Calculated properties

At the DFT-r2SCAN level, Ca3Au3Zn8 in Immm shows a mean Bader basin volume (Ca) of 13.8 Å³, a mean Bader basin volume (Au) of 24.8 Å³ and a mean Bader basin volume (Zn) of 18.2 Å³.
According to r²SCAN+rVV10, K(O2)F2 in C2/m has a hole mass (at 4° from the normal to the ab plane) of 10 m_e, a hole mass (along b) of 17 m_e and a hole mass (at 4° from a) of 34 m_e.
According to DFT-r2SCAN, La12Co6Ge in Im-3 has a Curie Weiss temperature of 175 K.
According to MACE-MPA-0 (machine-learned potential), GeSc2Te4 in I-4m2 has a volume of 29.6 Å³/atom.
According to HSE06, on the structure from r²SCAN, of the electrons alone, at long wavelengths, gadolinium tungstate (Gd2W3O12) in Pbcn has a birefringence of 0.019 and a refractive index of 1.609.
According to PET-OMat-S (machine-learned potential), LiFeHfTiO6 in R3 has a volume of 11.0 Å³/atom.
According to DFT-r2SCAN, MgSnF4 in Cmc21 has an energy above hull of 34 meV/atom, a cohesive energy of 4.50 eV/atom, a density of 4.35 g/cm³ and a formation energy with spin-orbit coupling of -3.081 eV/atom.
According to DFT-r2SCAN, TiAu3Al2 in P63/mmc has an elastic constant (C11) of 216 GPa, an elastic constant (C12) of 140 GPa, an elastic constant (C13) of 99.7 GPa, an elastic constant (C33) of 127 GPa and an elastic constant (C44) of 34.1 GPa.
According to DFT-r2SCAN, Sr3Rh3P2 in Pnma has a plasma frequency of 1.85 eV, a rms Fermi velocity of 2.65 ×10⁵ m/s, a resistivity times mean free path of 42.8 ×10⁻¹⁶ Ω m², a lowest plasma frequency of 1.45 eV, a highest plasma frequency of 2.43 eV and a resistivity times mean free path along best axis of 27.7 ×10⁻¹⁶ Ω m².
According to DFT-r2SCAN, the (0 2 1) face of Zr3Co in Cmcm (outermost layer Zr, subsurface ZrCo) has a work function of 3.19 eV.
According to r²SCAN+rVV10, PuHBr4 in P-1 has a band centre from the valence band top (filled shells, Br 4p) of -2.81 eV.
According to DFT-r2SCAN, NaPbAlF6 in P-31c has a formation energy of -3.25 eV/atom.
According to r²SCAN+rVV10, Bi2CuScSe5 in Cmc21 has a formation energy of -0.79 eV/atom.
At the DFT-r2SCAN level, TiVSn in I4/mmm shows a density of states within about 0.2 eV of the Fermi level of 0.633 states/eV per atom.
At the r²SCAN+U+rVV10 level, Fr3Mn2I8 in R-3m (remark: has imaginary modes; may be too low, without LO-TO splitting) shows a highest phonon frequency of 222 cm-1.
At the PET-OMat-S (machine-learned potential) level, BaSrH3Cl in C2/m (remark: without LO-TO splitting) shows a highest zone-center phonon frequency of 1003 cm-1.
According to DFT-HSE06, GeNb2Te4 in P-1 has a calculated band gap of 0.24 eV.
According to r²SCAN+rVV10, C9H6O4Zn in P21/c has an electron density of states mass of 3.4 m_e, an effective density of conduction states at 300 K of 1.6e+20 per cm³, a distance to the next conduction band of 0.00 eV, a hole mass of 2.3 m_e, a hole density of states mass of 4.7 m_e and an effective density of valence states at 300 K of 2.6e+20 per cm³.
At the r²SCAN+rVV10 with HSE06 band edges level, hexagonal Ru(10-10)/orthorhombic SrBi2Ta2O9(110) (remark: this method failed a lab check: a barrier's change between two metals on one substrate) shows an electron barrier of 0.598 eV and a hole barrier of 3.14 eV.
According to DFT-r2SCAN, CaMgMo2N6 in P1 (+2% biaxial strain in (010), no Poisson relaxation) has a hole mass (harmonic mean over directions) of 1.163 m_e, an energy relative to the unstrained cell of 7.550 meV/atom and a mean in-plane stress, positive in tension of 4.537 GPa.
According to r²SCAN with HSE06 band edges, the C_{O} defect in alpha-aluminum(III) oxide (remark: further charges may be stable) has a transition level below conduction band (+1/0) of 5.02 eV and a transition level above valence band (0/-1) of 3.59 eV.
At the DFT-r2SCAN level, Zr5TiIr6 in C2/m shows an elastic constant (C44) of 105 GPa, an elastic constant (C55) of 56.2 GPa, an elastic constant (C66) of 100 GPa, an elastic constant (C15) of 14.0 GPa, an elastic constant (C25) of -8.7 GPa and an elastic constant (C35) of -0.5 GPa.
At the r²SCAN+rVV10 level, LiBaAlBi2 in I-4m2 shows an energy above hull of 0.0 meV/atom, a cohesive energy of 3.22 eV/atom, a density of 6.65 g/cm³ and a formation energy with spin-orbit coupling of -0.657 eV/atom.
At the r²SCAN+SOC level, electron transport in LiLa4AuO8 in Cmmm shows a highest power factor over relaxation time (300 K) of 9.3 ×10¹⁰ W/(m K² s), a highest power factor over relaxation time (600 K) of 17 ×10¹⁰ W/(m K² s) and a highest power factor over relaxation time (900 K) of 24 ×10¹⁰ W/(m K² s).